We ran r²SCAN on CoNi14Ga in Amm2 and found that its unit cell volume is 341.8 Å³ and its number of formula units Z is 2.
We ran HSE on SrCaN4 in C2 and found that its unit cell volume (12 atoms) is 170.4 Å³.
When K2SrH2Br2 in P4/mmm is calculated with PBEsol+D3, the unit cell volume (7 atoms) is 213.7 Å³.
When NaBaScWO6 in F-43m is calculated with DFT-LDA, the unit cell volume is 505.8 Å³, the number of atoms in the cell is 40 and the volume per atom is 12.64 Å³.
When Au4Ag3Sn2 in C2/m is calculated with r²SCAN, the unit cell volume (Z = 2) is 338.9 Å³.
We ran PET-MAD-S 1.6+D3(BJ) (machine-learned potential) on BaSrGa2F10 in Imm2 and found that its unit cell volume is 431.0 Å³ and its number of atoms in the cell is 28.
When Al3ZnIn2 in P4/mmm is calculated with HSE, the unit cell volume (Z = 1) is 118.2 Å³ and the volume per atom is 19.70 Å³.
When TiRhBi in F-43m is calculated with r²SCAN, the unit cell volume (Z = 4) is 241.9 Å³.
When SrMg2N2 in P-3m1 is calculated with GGA-PBEsol, the unit cell volume is 71.27 Å³ and the number of formula units Z is 1.
When Pb4SSeTe2 in P4mm is calculated with GGA-PBEsol, the unit cell volume (8 atoms) is 243.1 Å³.
We ran PET-OMat-S (machine-learned potential) on Hf2RuRh in Fm-3m and found that its unit cell volume is 275.6 Å³, its number of formula units Z is 4 and its volume per atom is 17.22 Å³.
We ran HSEsol on MoIr7 in Fm-3m and found that its unit cell volume is 442.9 Å³ and its number of formula units Z is 4.